- Cs2(C6HO4Cl2)2(C6H2O4Cl2)·6H2O in P-1: r²SCAN+rVV10 electrons per atom (filled shells, O 2p) 4.7, band centre from the valence band top (filled shells, O 2p) -4.46 eV, electrons per atom (filled shells, Cl 3p) 5.0, band centre from the valence band top (filled shells, Cl 3p) -3.62 eV